DFT results

We ran r2SCAN with spin–orbit coupling on p-type transport in F2 H1 Li1 (R-3m) (remark: The holes are so heavy that they may hop rather than move in bands, which the calculation assumes) and found that its highest power factor over relaxation time (300 K) is 29 ×10¹⁰ W/(m K² s), its highest power factor over relaxation time (600 K) is 55 ×10¹⁰ W/(m K² s) and its highest power factor over relaxation time (900 K) is 66 ×10¹⁰ W/(m K² s).
When electrons in SrO (Pm-3m) is calculated with r2SCAN with spin–orbit coupling, the highest power factor over relaxation time (300 K) is 8.6 ×10¹⁰ W/(m K² s), the highest power factor over relaxation time (600 K) is 24 ×10¹⁰ W/(m K² s) and the highest power factor over relaxation time (900 K) is 44 ×10¹⁰ W/(m K² s).
We ran r2SCAN with spin–orbit coupling on electrons as charge carriers in Ba2 Bi1 Nd1 O6 (C2/m) and found that its highest power factor over relaxation time (300 K) is 5.9 ×10¹⁰ W/(m K² s), its highest power factor over relaxation time (600 K) is 20 ×10¹⁰ W/(m K² s) and its highest power factor over relaxation time (900 K) is 37 ×10¹⁰ W/(m K² s).
We ran HSE06 with spin–orbit coupling on electrons in AgAuTe4 (P2/c) and found that its highest power factor over relaxation time (with a coefficient of at least 100 microvolt per K, 300 K) is 4.3 ×10¹⁰ W/(m K² s) and its highest power factor over relaxation time (with a coefficient of at least 100 microvolt per K, 600 K) is 34 ×10¹⁰ W/(m K² s).
When p-type transport in La2 O7 Ti2 (Cmc2<sub>1</sub>) is calculated with HSE06 with spin–orbit coupling, the highest power factor over relaxation time (300 K) is 9.0 ×10¹⁰ W/(m K² s), the highest power factor over relaxation time (600 K) is 14 ×10¹⁰ W/(m K² s) and the highest power factor over relaxation time (900 K) is 18 ×10¹⁰ W/(m K² s).
When p-type transport in Ba1 Ca2 H14 Ti2 (I4/mmm) is calculated with HSE06 with spin–orbit coupling, the highest power factor over relaxation time (300 K) is 8.8 ×10¹⁰ W/(m K² s), the highest power factor over relaxation time (600 K) is 17 ×10¹⁰ W/(m K² s) and the highest power factor over relaxation time (900 K) is 25 ×10¹⁰ W/(m K² s).
When electrons as charge carriers in Bi2 Li3 Sm1 (P-3m1) is calculated with HSE06 hybrid DFT, the highest power factor over relaxation time (300 K) is 12 ×10¹⁰ W/(m K² s), the highest power factor over relaxation time (600 K) is 42 ×10¹⁰ W/(m K² s) and the highest power factor over relaxation time (900 K) is 76 ×10¹⁰ W/(m K² s).
When holes in NbBr4 (C2/m) is calculated with HSE06 with spin–orbit coupling (remark: The holes are so heavy that they may hop rather than move in bands, which the calculation assumes), the highest power factor over relaxation time (300 K) is 6.2 ×10¹⁰ W/(m K² s), the highest power factor over relaxation time (600 K) is 4.6 ×10¹⁰ W/(m K² s) and the highest power factor over relaxation time (900 K) is 6.5 ×10¹⁰ W/(m K² s).
When p-type transport in As2 La1 (P2<sub>1</sub>/c) is calculated with HSE06 with spin–orbit coupling, the highest power factor over relaxation time (300 K) is 6.9 ×10¹⁰ W/(m K² s), the highest power factor over relaxation time (600 K) is 16 ×10¹⁰ W/(m K² s) and the highest power factor over relaxation time (900 K) is 26 ×10¹⁰ W/(m K² s).
When p-type transport in H1 Li3 O4 Te1 (P2<sub>1</sub>/m) is calculated with r2SCAN with spin–orbit coupling, the highest power factor over relaxation time (300 K) is 8.8 ×10¹⁰ W/(m K² s), the highest power factor over relaxation time (600 K) is 20 ×10¹⁰ W/(m K² s) and the highest power factor over relaxation time (900 K) is 25 ×10¹⁰ W/(m K² s).
When electrons as charge carriers in B6 Ba8 N12 Sr1 (Pm-3m) is calculated with HSE06 with spin–orbit coupling, the highest power factor over relaxation time (with a coefficient of at least 100 microvolt per K, 300 K) is 3.1 ×10¹⁰ W/(m K² s) and the highest power factor over relaxation time (with a coefficient of at least 100 microvolt per K, 600 K) is 29 ×10¹⁰ W/(m K² s).
We ran HSE06 with spin–orbit coupling on electrons as charge carriers in Ga2 O6 Si1 Sr1 (C2/c) and found that its highest power factor over relaxation time (300 K) is 2.7 ×10¹⁰ W/(m K² s), its highest power factor over relaxation time (600 K) is 7.6 ×10¹⁰ W/(m K² s) and its highest power factor over relaxation time (900 K) is 14 ×10¹⁰ W/(m K² s).
When electrons as charge carriers in γ-Ca<sub>2</sub>SiO<sub>4</sub> (Pnma) is calculated with r2SCAN with spin–orbit coupling, the highest power factor over relaxation time (300 K) is 3.1 ×10¹⁰ W/(m K² s), the highest power factor over relaxation time (600 K) is 8.7 ×10¹⁰ W/(m K² s) and the highest power factor over relaxation time (900 K) is 15 ×10¹⁰ W/(m K² s).
We ran HSE06 with spin–orbit coupling on electrons as charge carriers in Ga2 Te3 (I4<sub>1</sub>md) and found that its highest power factor over relaxation time (300 K) is 11 ×10¹⁰ W/(m K² s), its highest power factor over relaxation time (600 K) is 29 ×10¹⁰ W/(m K² s) and its highest power factor over relaxation time (900 K) is 40 ×10¹⁰ W/(m K² s).
When electrons as charge carriers in As1 Nb1 Ni1 (Pnma) is calculated with HSE06 with spin–orbit coupling, the highest power factor over relaxation time (300 K) is 19 ×10¹⁰ W/(m K² s), the highest power factor over relaxation time (600 K) is 36 ×10¹⁰ W/(m K² s) and the highest power factor over relaxation time (900 K) is 29 ×10¹⁰ W/(m K² s).
When electrons in BaAgScSe2S (Cmcm) is calculated with r2SCAN with spin–orbit coupling, the highest power factor over relaxation time (300 K) is 5.3 ×10¹⁰ W/(m K² s), the highest power factor over relaxation time (600 K) is 17 ×10¹⁰ W/(m K² s) and the highest power factor over relaxation time (900 K) is 27 ×10¹⁰ W/(m K² s).
When electrons as charge carriers in Pb3 Sn1 Te4 (P4/mmm) is calculated with HSE06 with spin–orbit coupling, the highest power factor over relaxation time (300 K) is 7.0 ×10¹⁰ W/(m K² s), the highest power factor over relaxation time (600 K) is 26 ×10¹⁰ W/(m K² s) and the highest power factor over relaxation time (900 K) is 55 ×10¹⁰ W/(m K² s).
When electrons as charge carriers in Al1 Ge1 Sm1 (I4<sub>1</sub>md) is calculated with r2SCAN with spin–orbit coupling (remark: The undoped crystal's own electrons and holes change the coefficient by 10 μV/K or more up to 10²⁰ per cm³ at 300 K, up to 10²⁰ at 600 K and up to 10²¹ at 900 K, and the second set's often at heavier doping and lower temperature too. Those values, of which some even have their sign reversed, hang on the overlap, and on giving electrons and holes the same relaxation time. r2SCAN can close a real gap. In the DFT code and without spin-orbit coupling, HSE06 gives these bands no gap), the highest power factor over relaxation time (300 K) is 36 ×10¹⁰ W/(m K² s), the highest power factor over relaxation time (600 K) is 89 ×10¹⁰ W/(m K² s) and the highest power factor over relaxation time (900 K) is 110 ×10¹⁰ W/(m K² s).
We ran r2SCAN with spin–orbit coupling on electrons as charge carriers in Cs1 S2 Tm1 (R-3m) and found that its highest power factor over relaxation time (300 K) is 11 ×10¹⁰ W/(m K² s), its highest power factor over relaxation time (600 K) is 30 ×10¹⁰ W/(m K² s) and its highest power factor over relaxation time (900 K) is 55 ×10¹⁰ W/(m K² s).
We ran HSE06 with spin–orbit coupling on p-type transport in Ca3 O8 Ta2 (C2/c) and found that its highest power factor over relaxation time (300 K) is 14 ×10¹⁰ W/(m K² s), its highest power factor over relaxation time (600 K) is 16 ×10¹⁰ W/(m K² s) and its highest power factor over relaxation time (900 K) is 15 ×10¹⁰ W/(m K² s).
We ran HSE06 with spin–orbit coupling on p-type transport in Ca2 Mg1 N1 Sb1 (P4/mmm) and found that its highest power factor over relaxation time (300 K) is 4.4 ×10¹⁰ W/(m K² s), its highest power factor over relaxation time (600 K) is 9.0 ×10¹⁰ W/(m K² s) and its highest power factor over relaxation time (900 K) is 15 ×10¹⁰ W/(m K² s).
We ran r2SCAN with spin–orbit coupling on p-type transport in As2 Ca2 Sr1 (P-3m1) and found that its highest power factor over relaxation time (300 K) is 5.6 ×10¹⁰ W/(m K² s), its highest power factor over relaxation time (600 K) is 14 ×10¹⁰ W/(m K² s) and its highest power factor over relaxation time (900 K) is 25 ×10¹⁰ W/(m K² s).
We ran r2SCAN with spin–orbit coupling on electrons as charge carriers in S1 Se2 Zn3 (Cc) and found that its highest power factor over relaxation time (300 K) is 1.5 ×10¹⁰ W/(m K² s), its highest power factor over relaxation time (600 K) is 4.2 ×10¹⁰ W/(m K² s) and its highest power factor over relaxation time (900 K) is 7.5 ×10¹⁰ W/(m K² s).
When holes in TmPO4 (I41/amd) is calculated with HSE06 hybrid DFT, the highest power factor over relaxation time (300 K) is 15 ×10¹⁰ W/(m K² s), the highest power factor over relaxation time (600 K) is 48 ×10¹⁰ W/(m K² s) and the highest power factor over relaxation time (900 K) is 67 ×10¹⁰ W/(m K² s).